Simulation summary

1. Ta6WMnFe8Sb8 [F-43m], (111) surface: DFT-r2SCAN surface energy 1.88 J/m²
2. (100) As1 Pr1 Se1 surface [P4/nmm], As1 Pr1 Se1-terminated, with As1 Pr1 Se1 beneath: DFT-r2SCAN surface energy 0.97 J/m²
3. (010) O4 V1 Zr1 surface [C2/m], O4 V1 Zr1-terminated, with O4 V1 Zr1 beneath: r2SCAN+U surface energy 0.99 J/m²
4. Sr6La3Ga2GeV6O27 [P-31m], (11-20) surface: DFT-r2SCAN surface energy 1.08 J/m²